r²SCAN run on orthorhombic Ba2Mg [Pnma, #62] finished: magnetic moment = 0.00 μ_B/atom
r²SCAN run on tetragonal MgZn3S4 [P-4m2, #115] finished: magnetic moment = 0.00 μ_B/atom
HISS run on triclinic PbFe4As10O22 [P-1, #2] (remark: not the ground state) finished: magnetic moment = 0.54 μ_B/atom
r²SCAN+U+rVV10 run on monoclinic Cs3Tl3CrBr8 [C2/m, #12] finished: magnetic moment = 0.27 μ_B/atom